With DFT-r2SCAN, we obtain for La6FeGe2 in P-62m an electric field gradient Vzz at Fe of -5.43 ×10²¹ V/m², an asymmetry parameter of the electric field gradient at Fe of 0.15, an electric field gradient Vzz at Ge of 0.20 ×10²¹ V/m², an asymmetry parameter of the electric field gradient at Ge of 0.91, an abs(CQ) for Ge of 0.943 MHz and a frequency of the uppermost Ge NQR line of 0.146 MHz.
Calculations on Y4Ir7Ga6 in Im-3m with DFT-r2SCAN yield a bare conduction-electron plasma energy Ep of 2.99 eV, a lowest plasmon energy of 14.45 eV, an αs (opaque sample) of 46 %, a visible transmittance T_vis at a film thickness of 10 nm of 25 % and an average interband dielectric loss factor ε″ over the 800–2500 nm band of 41.
With SOGGA, we obtain for the (100) facet of Zr2VSi2 in P4/mbm (13.3 Å thick) (remark: doubtful: it includes the strain energy of another functional's geometry) a surface energy of 2.79 J/m².
Calculations on Y3Mg3RhCuAl in P-6 with DFT-r2SCAN yield an electric field gradient Vzz at Y of 4.25 ×10²¹ V/m², an asymmetry parameter of the electric field gradient at Y of 0.64, an electric field gradient Vzz at Mg of 0.25 ×10²¹ V/m², an asymmetry parameter of the electric field gradient at Mg of 0.64, an abs(CQ) for Mg of 1.21 MHz and a frequency of the uppermost Mg NQR line of 0.339 MHz.
Calculations on cesium ruthenate (Cs2RuO4) in Pnma with DFT-HSE06 yield a largest sphere-integrated Ru moment magnitude of 0.82 Bohr magnetons and a largest sphere-integrated O moment magnitude of 0.18 Bohr magnetons.
With r²SCAN+rVV10, we obtain for C18H18N2O in P21 a shortest H–N distance of 1.02 angstrom, a shortest C–H distance of 1.08 angstrom, a shortest C–O distance of 1.21 angstrom, a NN C–C separation of 1.33 angstrom and a shortest C–N distance of 1.37 angstrom.
With DFT-r2SCAN, we obtain for a substitutionally disordered alloy of Mn0.233Sc0.767Ni in Pm-3m an average volume per atom of 14.8 Å3/atom.
With r²SCAN+U, we obtain for MnPdPt2O6 in R3 a maximum local magnetic moment of 4.09 Bohr magnetons, a magnetisation μ0M of 0.00 T and an E(lowest non-FM order) − E(FM) of -19 meV per magnetic atom.
With DFT-r2SCAN, we obtain for BaAgBr6 in R-3m a softest optical mode frequency at q = 0 (negative if unstable) of 17.87 cm⁻¹.
Calculations on TiSnSe3 in P21/m with r²SCAN+rVV10 yield a resistivity–mean free path product along the worst axis of 251 ×10⁻¹⁶ Ω m².
Calculations on a C substitutional on N (C_N) (site 3 of 7) in In3GaAl3N7 in R3m (substituted fraction x = 1/21) with DFT-r2SCAN yield a unit cell dimension a of 3.284 angstrom, a cell length c of 57.30 angstrom, an avg. dopant–NN distance (4 neighbors) of 2.041 angstrom and a ΔV/V (per-atom volumes) of 0.356 %.
With Meep, on r²SCAN, we obtain for Sc4Os7Ge6 in Im-3m an extinction ratio of the wire grid at 365 nm of 43.8 dB and a transmission of the wire grid at 365 nm of 62 %.